First-principles data

We ran r2SCAN on Sr3La3Au4 in Amm2 and found that its computed electronic band gap Eg with SOC included is 0.00 eV.
When Ni6SiSb in P4/mmm is calculated with r2SCAN, the computed electronic band gap Eg with SOC included is 0.00 eV.